Calculations on BaCuZnAl in #160 with r²SCAN yield a distance to the convex hull of 17 meV/atom, an E_coh of 3.00 eV/atom, a density of states at the Fermi energy of 0.54 per eV per atom, an unrenormalised electronic heat capacity coefficient of 5.08 mJ/(mol K²) and a ρ_calc of 5.07 g/cm3.

Calculations on ordered MgIn0.5Al0.5 in #166 with r²SCAN yield a distance to the convex hull of 94 meV/atom, an E_coh of 2.36 eV/atom, a density of states at the Fermi energy of 0.37 per eV per atom, an unrenormalised electronic heat capacity coefficient of 1.74 mJ/(mol K²) and a ρ_calc of 3.70 g/cm3.